Computed values

monoclinic Am1 La2 O5 (space group C2/c) by HSE06 => computed bandgap 2.66 eV
Cu2C3S3 (space group P-1) by HSE06 => computed bandgap 0.00 eV
orthorhombic B2 Fe1 Mn2 (space group Cmmm) by r2SCAN => ΔE_f -0.31 eV/atom
monoclinic Ag1 Br4 Pb1 (space group P2_1/c) by r2SCAN+rVV10 => real relative permittivity (n² − k²) at 633 nm 2.4, ε_2 at 633 nm 1.9
monoclinic Br6 Cd1 Ga2 (space group C2/c) by r2SCAN+rVV10 => E_above_hull 38 meV per atom, cohesive energy E_c 2.68 eV/atom, calculated density 4.43 g cm⁻³
Pd7Se4 (space group P21212) by r2SCAN => calculated density 9.12 g cm⁻³, signed distance to the hull of all other phases (positive above) -6 meV per atom, cohesive energy E_c 3.83 eV/atom, Fermi-level density of states 0.44 per eV per atom; vs experimental value: density 9.39 g/cm³ (annealed at 405 C)
orthorhombic As1 In4 N1 P2 (space group Pmm2) by GFN1-xTB (tight binding) => lowest zone-center optical phonon frequency (negative if imaginary) 21.43 cm^-1
glassy Ga40O60, Te substituting for Ga (Te_Ga) by HSE06 (remark: this method failed its lab check; a learned potential made the glass) => σ of ε(+3/+2) − E_VBM over sites 0.47 eV, σ of ε(+2/+1) − E_VBM over sites 0.36 eV, σ of ε(+3/+1) − E_VBM over sites 0.40 eV
tetragonal B1 Hf1 Rh1 Ru2 (space group P4/mmm) by r2SCAN => plasma frequency 4.00 eV, root-mean-square Fermi velocity 5.08 ×10⁵ m/s, bulk resistivity × electron mean free path 16.2 ×10⁻¹⁶ Ω m², smallest principal plasma frequency 3.34 eV, maximum plasma energy ħω_p 4.30 eV, electrical resistivity times electron mean free path (ρ·λ) for transport along the best axis 14.4 ×10⁻¹⁶ Ω m²
BaAg2Se2 (space group I41/amd) by r2SCAN+rVV10 => computed minimum direct energy gap 2.25 eV
monoclinic Cr1 Rb1 S4 Sn1 (space group Pm) by r2SCAN+rVV10 => antiferromagnetic-to-paramagnetic transition temperature 80 K, T_ord (mean field) 188 K, Weiss temperature θ_W 21 K, energy width of the spin-wave spectrum 54 meV, highest magnon speed 14 km s⁻¹
Ag2ZnSiSSe3 (space group Cm) by HSE06 => computed minimum direct band gap 1.935 eV
monoclinic C3 Mo2 Sc2 (space group C2/m), (20-1) surface by r2SCAN => WF 3.01 eV
monoclinic Ni3 Zn9 Zr1 (space group C2/m) by r2SCAN => closest Ni–Zn contact distance 2.43 angstrom, closest Zr–Zn contact distance 2.91 angstrom
cubic Cs2 F6 K1 Mo1 (space group Fm-3m) by r2SCAN+U => average spin moment per Mo atom including induced moments 3 μB
hexagonal CdS(10-10)/tetragonal CuInSe2(101) stack by r2SCAN+rVV10 => work of separation per unit interface area 0.62 J/m², closest approach of atoms across the junction 2.53 angstrom, potential energy step across the interfacial dipole layer -0.32 eV